Calculated properties

Within r2SCAN+U shifted to the HSE06 gap, Ba2CrAmO6 (space group Fm-3m) is found to have an α_dir(589 nm) of 0.00 per μm and a theoretical maximum power conversion efficiency of a 0.5 μm thick solar cell from direct absorption of 8.6 %.
Within r2SCAN+rVV10 shifted to the HSE06 gap, Cs2TlRhBr6 (space group Fm-3m) is found to have an α_dir(589 nm) of 5.8 per μm and a theoretical maximum power conversion efficiency of a 0.5 μm thick solar cell from direct absorption of 21.0 %.
ZrCoAs (space group F-43m) was studied in r2SCAN shifted to the HSE06 gap, where its α_dir(589 nm) equals 0.00 per μm and its theoretical maximum power conversion efficiency of a 0.5 μm thick solar cell from direct absorption equals 6.4 %.
K3PoF (space group Pm-3m) was studied in r2SCAN+rVV10 shifted to the HSE06 gap, where its α_dir(589 nm) equals 0.00 per μm and its theoretical maximum power conversion efficiency of a 0.5 μm thick solar cell from direct absorption equals 7.5 %.